Computed values

| crystal | symmetry | theory | Sommerfeld parameter γ [mJ/(mol K²)] |
|---|---|---|---|
| AsNbNi | P-62m, hexagonal | PBEsol+DMFT | 4.815 |